Simulation summary

At the r²SCAN level, Cu3FeS4 (space group I-42m) shows an average iron spin moment with its induced spin polarisation included of 3.04 μ_B. At the r²SCAN level, SrMg14MnO16 (space group Pmmm) shows an average manganese spin moment with its induced spin polarisation included of 4.95 μ_B. According to r²SCAN, FeSi2Zr6 (space group P-62m) has an average iron spin moment with its induced spin polarisation included of 2.38 μ_B. At the r²SCAN level, Ba4InIrO8 (space group Cmmm) shows an average iridium spin moment with its induced spin polarisation included of 2 μ_B.